## PtSe (space group Fm-3m)
DFT (PBEsol) results
conventional cell volume (8 atoms): 141.4 Å³

## cubic ReO3
DFT (PBE) results
remark: doubtful
conventional cell volume: 54.60 Å³
number of atoms in the cell: 4
volume per atom: 13.65 Å³

## CoNiSi4 (space group R-3m)
DFT (PBE) results
conventional cell volume (hexagonal axes, 36 atoms): 468.6 Å³
volume per atom: 13.02 Å³

## Ta6AlGa (space group P-4m2)
SevenNet-0 (machine-learned potential) results
conventional cell volume: 280.9 Å³
number of formula units Z: 2
volume per atom: 17.56 Å³

## RbAlSi (space group P4/nmm)
DFT (PBE) results
conventional cell volume (6 atoms): 171.5 Å³

## In3AuSb4 (space group I-42m)
r2SCAN meta-GGA results
conventional cell volume: 538.6 Å³
number of formula units Z: 2

## V5C2 (space group C2/m)
r2SCAN meta-GGA results
conventional cell volume (Z = 4): 316.4 Å³

## Bi2GaSbTe6 (space group P1)
r2SCAN+rVV10 results
conventional cell volume (20 atoms): 671.5 Å³

## SiC (space group P3m1)
DFT (PBEsol) results
conventional cell volume (Z = 3): 64.52 Å³
volume per atom: 10.75 Å³

## c-BN
DFT (PBEsol) results
conventional cell volume (Z = 4): 46.95 Å³

## VPd3 (space group Pm-3m)
BEEF-vdW results
conventional cell volume (4 atoms): 60.53 Å³
volume per atom: 15.13 Å³

## Y2Rh2Zn (space group Immm)
r2SCAN+D3(BJ) results
conventional cell volume: 194.8 Å³
number of atoms in the cell: 10

## ThCd2 (space group P6/mmm)
PET-OMat-S (machine-learned potential) results
conventional cell volume: 78.07 Å³
number of formula units Z: 1

## TmHO (space group Pnma)
rev-vdW-DF2 results
conventional cell volume: 141.6 Å³
number of formula units Z: 4

## MnV5O12 (space group P1)
r2SCAN+U results
conventional cell volume: 176.0 Å³
number of atoms in the cell: 18

## NaMnF3 (space group Pnma)
vdW-DF-cx results
conventional cell volume: 256.6 Å³
number of formula units Z: 4

## Pb2TiReO6 (space group Fm-3m)
DFT (PBE) results
conventional cell volume (Z = 4): 510.4 Å³

## ScMnGe (space group P-62m)
DFT (PBE) results
conventional cell volume (Z = 3): 147.9 Å³

## Ni5Be2H2 (space group I-4m2)
r2SCAN meta-GGA results
conventional cell volume: 144.7 Å³
number of formula units Z: 2

## NbV4Ni (space group F-43m)
optPBE-vdW results
conventional cell volume: 342.4 Å³
number of atoms in the cell: 24
volume per atom: 14.27 Å³

## GeAs2 (space group Pbam)
r2SCAN+rVV10 results
conventional cell volume (24 atoms): 576.0 Å³

## Zr5CN4 (space group C2/m)
r2SCAN meta-GGA results
conventional cell volume (20 atoms): 245.6 Å³

## CdIn4As4Se (space group R3m)
r2SCAN+rVV10 results
conventional cell volume (hexagonal axes): 846.0 Å³
number of atoms in the cell: 30
volume per atom: 28.20 Å³

## BaAu2Si (space group P63/mmc)
r2SCAN meta-GGA results
conventional cell volume (8 atoms): 197.6 Å³

## Ti10B5CSi4 (space group Pm)
DFT (PBEsol) results
conventional cell volume: 259.0 Å³
number of atoms in the cell: 20

## AgIn2Te3At (space group Cm)
r2SCAN+rVV10 results
conventional cell volume: 511.3 Å³
number of atoms in the cell: 14
volume per atom: 36.52 Å³

## HfFeIr2Co2Al2 (space group P-4m2)
DFT (PBEsol) results
conventional cell volume: 107.7 Å³
number of formula units Z: 1

## SnB2O3F2 (space group P31m)
r2SCAN+rVV10 results
conventional cell volume (8 atoms): 81.78 Å³
volume per atom: 10.22 Å³

## NiHf(BO3)2 (space group R-3)
r2SCAN meta-GGA results
conventional cell volume (hexagonal axes): 288.6 Å³
number of atoms in the cell: 30
volume per atom: 9.620 Å³

## 1T-TiS2 (space group P-3m1)
rev-vdW-DF2 results
conventional cell volume: 55.98 Å³
number of formula units Z: 1
volume per atom: 18.66 Å³

## RbBe4P3 (space group C2/m)
PET-MAD-S 1.6 (machine-learned potential) results
conventional cell volume: 258.5 Å³
number of formula units Z: 2

## L12 Pt3Ga (space group Pm-3m)
DFT (PBE) results
conventional cell volume (4 atoms): 61.28 Å³